{"compound": "wurtz-stannite CdCu2SiS4", "system": "Cu_{Si} defect", "method": "HSE06", "remark": "further charges may be stable", "acceptor level (0/-1) above Ev [eV]": 0.43, "acceptor level (0/-1) below Ec [eV]": 1.90, "double acceptor level (-1/-2) above Ev [eV]": 1.17, "double acceptor level (-1/-2) below Ec [eV]": 1.17, "triple acceptor level (-2/-3) above Ev [eV]": 2.16, "triple acceptor level (-2/-3) below Ec [eV]": 0.17}
{"compound": "Al2Zn4Sc3(001)", "space_group": "C2/m", "system": "21.8-Å-thick slab", "method": "HSE06", "electron work function [eV]": 3.8}
{"compound": "a-Hf18.4Ta9.5Si3.8O68.3", "method": "r2SCAN+rVV10", "remark": "a learned potential made the glass; this method failed its lab check; its conductivities tend to be low", "κAF at 600 K [W/m-K]": 0.836}
{"compound": "C13H21BrMgO", "space_group": "P-1", "method": "r2SCAN+rVV10", "V/N [Å³ per atom]": 9}
{"compound": "PaBaAs2", "space_group": "R-3m", "method": "r2SCAN+rVV10", "modulus of the Pa atomic spin moment with SO coupling [μ_B]": 0.55, "spin contribution to the total magnetic moment with SOC [μB per formula unit]": 0.67}
{"compound": "TbDyAg2Te4", "space_group": "Cmm2", "method": "r2SCAN+rVV10 shifted to the HSE06 gap", "refractive index n along [100] at λ = 589 nm": 3.80, "refractive index along the b axis at 589 nm": 3.80, "real part of the refractive index for E ∥ c at 589 nm": 3.71}
{"compound": "VGa2ZnO6", "space_group": "C2/c", "method": "r2SCAN+U", "mean atomic spin moment of vanadium including its induced spin density [μ_B]": 1}
{"compound": "Na4Ti5O12", "space_group": "C2/m", "system": "electrons", "method": "HSE06+SOC", "maximum power factor per unit relaxation time (PF/τ) at 300 K [×10¹⁰ W/(m K² s)]": 14, "maximum power factor per unit relaxation time (PF/τ) at 600 K [×10¹⁰ W/(m K² s)]": 23, "maximum power factor per unit relaxation time (PF/τ) at 900 K [×10¹⁰ W/(m K² s)]": 29}
{"compound": "SnRh", "space_group": "P6_3/mmc", "method": "SG4", "lowest q = 0 optical phonon frequency ν_opt (minus sign if imaginary) [cm-1]": 150.5}
{"compound": "NbVCu2Ge4", "space_group": "P4mm", "system": "Ta substituting for V, 1 in 4", "method": "r2SCAN+rVV10+SOC", "remark": "doubtful: it includes the strain energy of another functional's geometry", "energy of substitution [eV]": -0.2}
{"compound": "Sr4P2O(101)/SnO2(100) interface, fit 2", "method": "r2SCAN+rVV10", "ideal work of separation [J m-2]": 1.19, "shortest nearest-neighbor distance across the interface [angstrom]": 2.43, "interface dipole Δ [eV]": -3.45}
{"compound": "Sn2Sc2Ca2O", "space_group": "I4/mmm", "method": "r2SCAN", "Vzz at the Ca nucleus [×10²¹ V/m²]": 0.70, "calcium electric field gradient (EFG) asymmetry parameter": 0.00, "magnitude of the Ca quadrupole coupling constant [MHz]": 0.694, "highest NQR transition frequency for Ca [MHz]": 0.149, "Vzz at the Sc nucleus [×10²¹ V/m²]": -1.68, "scandium electric field gradient (EFG) asymmetry parameter": 0.55}
{"compound": "IGZO", "space_group": "P2/m", "system": "W_{In}-N_{O} complex, ordered alloy phase", "method": "HSE06", "metastable transition level (+4/+3) above Ev [eV]": 2.07, "metastable transition level (+4/+3) below Ec [eV]": 0.91}
{"compound": "P-4m2 Si3Ge(112) [diamond structure (110)] on Fd-3m Si(110)", "measured": "the interface of Si with Si0.75Ge0.25: conduction band offset 0 eV (in size, film, strained, on unstrained Si (y = 0), error 60 meV, in situ x-ray photoemission); the interface of Si0.75Ge0.25 with Si: valence band offset 0.13 eV (Si0.75Ge0.25's edge is the higher)", "method": "HSE06", "remark": "not checked against measurements", "valence band lineup (Si3Ge measured from Si) [eV]": 0.26, "conduction band lineup (Si3Ge measured from Si) [eV]": -0.03}
{"compound": "AlNiRuMg", "space_group": "F-43m", "method": "PET-OMat-S (machine-learned potential)", "lowest q = 0 optical phonon frequency ν_opt (minus sign if imaginary) [cm-1]": 186.5}
{"compound": "ordered Cd0.25Zn0.75Se", "space_group": "P-4m2", "system": "Al_{Zn} defect, Wyckoff 2f, x = 0.5, y = 0.5, z = 0.26", "method": "HSE06", "donor level (+1/0) above Ev [eV]": 2.09, "donor level (+1/0) below Ec [eV]": 0.02}
{"compound": "HgPt2La2", "space_group": "Immm", "method": "SevenNet-0 (machine-learned potential)", "remark": "doubtful: it relaxed to a cell whose proportions differ from the given one's by over 8%", "bulk modulus K [GPa]": 82}
{"compound": "ScMg3Pd2", "space_group": "Pmc21", "method": "r2SCAN", "worst-axis resistivity scaling figure of merit ρ0 × λ [×10⁻¹⁶ Ω m²]": 18.1}
{"compound": "PbCu4Se4O12Br2", "space_group": "C2/c", "method": "r2SCAN", "calculated band-gap energy [eV]": 1.0}
{"compound": "MoGdO4Cl", "space_group": "C2/m", "method": "r2SCAN shifted to the HSE06 gap", "refractive index along the b axis at 589 nm": 1.92, "real part of the refractive index for E ∥ c at 589 nm": 2.04, "index of refraction for 589 nm light polarized perpendicular to the bc-plane": 2.05}
{"compound": "Ir6WV", "space_group": "P-6m2", "method": "r2SCAN", "intraband plasma frequency [eV]": 4.85, "square root of the mean-square Fermi velocity [×10⁵ m/s]": 5.27, "ρ0λ product [×10⁻¹⁶ Ω m²]": 11.9, "lowest free-carrier plasma energy [eV]": 4.51, "maximum plasma energy ħω_p [eV]": 5.46, "ρλ along the most favorable axis [×10⁻¹⁶ Ω m²]": 9.82}
{"compound": "AlGa2Rh4Y(01-18)", "space_group": "R-3m", "system": "Rh termination above YRh2Ga2Al", "method": "r2SCAN", "γ_surf [J m-2]": 1.6}
{"compound": "Pd4Ca3Ge2", "space_group": "C2/m", "method": "r2SCAN", "L*": 78, "a* coordinate in CIELAB color space": 2, "CIELAB b*": 14, "metric chroma C*ab": 14}
{"compound": "TlKO", "space_group": "C2/m", "system": "holes in the valence band", "method": "r2SCAN+SOC", "maximum power factor per unit relaxation time (PF/τ) at 300 K [×10¹⁰ W/(m K² s)]": 12, "maximum power factor per unit relaxation time (PF/τ) at 600 K [×10¹⁰ W/(m K² s)]": 30, "maximum power factor per unit relaxation time (PF/τ) at 900 K [×10¹⁰ W/(m K² s)]": 40}